Computed values

[SevenNet-0 (machine-learned potential)] YAgPb (space group P63/mmc, No. 194) (remark: doubtful: it relaxed to a cell whose proportions differ from the given one's by over 8%): unit-cell volume (Z = 2) = 147.1 Å³
[r2SCAN meta-GGA] Pb4CdS5 (space group I4/mmm): unit-cell volume = 514.8 Å³, number of atoms in the cell = 20, volume per atom = 25.74 Å³
[r2SCAN meta-GGA] ordered AlAs0.5P0.5 (space group P-4m2, No. 115): cell volume V = 86.90 Å³, number of atoms in the cell = 4
[r2SCAN meta-GGA] Be2GaGe2N5 (space group P21): unit cell volume = 384.8 Å³, number of formula units Z = 4
[r2SCAN meta-GGA] CrV2O4 (space group I41/amd, No. 141): unit cell volume = 291.5 Å³, number of atoms in the cell = 28, volume per atom = 10.41 Å³
[HSE06 hybrid DFT] AgNi2SbTe4 (space group I-42m, No. 121) (remark: doubtful: it relaxed to a cell whose proportions differ from the given one's by over 8%): unit-cell volume = 442.5 Å³, number of formula units Z = 2
[MACE-MPA-0 (machine-learned potential)] MnBSi (space group P21/m, No. 11): volume of the conventional unit cell = 60.66 Å³, number of atoms in the cell = 6
[PET-OMat-S (machine-learned potential)] La2Pd2SiGe3 (space group Amm2, No. 38): unit-cell volume = 337.2 Å³, number of formula units Z = 2
[HSE06+D3(BJ)] CuC2As3 (space group Cmcm, No. 63): unit-cell volume = 360.6 Å³, number of formula units Z = 4
[r2SCAN+U] Ba6Co7F26 (space group Cm, No. 8): unit cell volume (Z = 2) = 1106 Å³
[HSEsol] K4Sr4AsPBi2 (space group I4mm): cell volume (24 atoms) = 964.8 Å³
[BEEF-vdW] Hf3CB2 (space group I4/mmm, No. 139): conventional cell volume = 162.6 Å³, number of atoms in the cell = 12